Calculations on Zr3TcZn2 (No. 123) with r2SCAN yield a magnitude of C_Q(Zn) of 1.82 MHz and a highest pure quadrupole resonance frequency of zinc of 0.545 MHz.
With r2SCAN, we obtain for Li2Hg2In (P4/mbm) a magnitude of C_Q(In) of 92.3 MHz and a highest pure quadrupole resonance frequency of indium of 15.4 MHz.
With r2SCAN+rVV10, we obtain for Ho6MnBi2 (P-62m) a magnitude of C_Q(Bi) of 15.9 MHz and a highest pure quadrupole resonance frequency of bismuth of 2.64 MHz.
With r2SCAN+U, we obtain for Sr2NiTeO6 (No. 225) a magnitude of C_Q(Ni) of 0.331 MHz, a highest pure quadrupole resonance frequency of nickel of 0.166 MHz, a zz component of the Te electric-field-gradient tensor in its principal axis system of 0.099 ×10²¹ V/m², a (V_xx − V_yy)/V_zz at the Te site of 0.00, a zz component of the O electric-field-gradient tensor in its principal axis system of 12.0 ×10²¹ V/m² and a (V_xx − V_yy)/V_zz at the O site of 0.00.
With r2SCAN, we obtain for Ca2CuNSe (P4/mmm) a magnitude of C_Q(Cu) of 58.7 MHz, a highest pure quadrupole resonance frequency of copper of 29.4 MHz, a zz component of the N electric-field-gradient tensor in its principal axis system of 4.12 ×10²¹ V/m², a (V_xx − V_yy)/V_zz at the N site of 0.00, a magnitude of C_Q(N) of 2.04 MHz and a highest pure quadrupole resonance frequency of nitrogen of 1.53 MHz.
With r2SCAN, we obtain for LaRu4Ge6 (I-42m) a magnitude of C_Q(Ru) of 57.4 MHz and a highest pure quadrupole resonance frequency of ruthenium of 15.5 MHz.
With r2SCAN, we obtain for Sc4Co (No. 141) a magnitude of C_Q(Co) of 151 MHz and a highest pure quadrupole resonance frequency of cobalt of 32.3 MHz.
Calculations on Ca2PdZn3Ge4 (P-4m2) with r2SCAN yield a magnitude of C_Q(Pd) of 5.80 MHz and a highest pure quadrupole resonance frequency of palladium of 1.74 MHz.
With r2SCAN+rVV10, we obtain for YCBr (No. 12) a magnitude of C_Q(Br) of 26.3 MHz and a highest pure quadrupole resonance frequency of bromine of 13.2 MHz.
Calculations on V2CuAl3 (No. 194) with r2SCAN yield a magnitude of C_Q(Cu) of 8.41 MHz, a highest pure quadrupole resonance frequency of copper of 4.21 MHz, a zz component of the Al electric-field-gradient tensor in its principal axis system of 0.60 ×10²¹ V/m², a (V_xx − V_yy)/V_zz at the Al site of 0.40, a magnitude of C_Q(Al) of 2.11 MHz and a highest pure quadrupole resonance frequency of aluminum of 0.616 MHz.
With r2SCAN, we obtain for BiTiGeO6 (No. 163) a magnitude of C_Q(Ti) of 18.3 MHz, a highest pure quadrupole resonance frequency of titanium of 3.93 MHz, a zz component of the Ge electric-field-gradient tensor in its principal axis system of 1.17 ×10²¹ V/m², a (V_xx − V_yy)/V_zz at the Ge site of 0.00, a magnitude of C_Q(Ge) of 5.54 MHz and a highest pure quadrupole resonance frequency of germanium of 0.923 MHz.
Calculations on Y3RuIn3Ge2 (P-62m) with r2SCAN yield a magnitude of C_Q(Ge) of 36.8 MHz and a highest pure quadrupole resonance frequency of germanium of 6.13 MHz.
Calculations on ZrPd5As (No. 123) with r2SCAN yield a magnitude of C_Q(As) of 54.8 MHz and a highest pure quadrupole resonance frequency of arsenic of 27.4 MHz.
With r2SCAN, we obtain for HfTiPd (No. 123) a magnitude of C_Q(Ti) of 8.28 MHz and a highest pure quadrupole resonance frequency of titanium of 1.77 MHz.
Calculations on Na3Sr2TaS6 (No. 12) with r2SCAN yield a magnitude of C_Q(Ta) of 528 MHz and a highest pure quadrupole resonance frequency of tantalum of 111 MHz.
With r2SCAN, we obtain for Ta3GaB2 (No. 194) a magnitude of C_Q(B) of 0.213 MHz and a highest pure quadrupole resonance frequency of boron of 0.106 MHz.